Fe4Rh2Ir3 in C2/m
functional: r2SCAN
elastic constant (C11): 399 GPa
elastic constant (C12): 206 GPa
elastic constant (C13): 128 GPa
elastic constant (C22): 349 GPa
elastic constant (C23): 172 GPa
elastic constant (C33): 408 GPa